Formula, Symmetry, Method, ΔE_coh (DMC − DFT) [eV per atom]
CaBe2As2, P-3m1, "diffusion Monte Carlo on cohesion (with LDA's fixed nodes, against r2SCAN+rVV10)", -0.40